With SCAN, we obtain for Fe2PI in P-6m2 (remark: another spin order may be lower) a total spin moment of 5.34 μB per formula unit.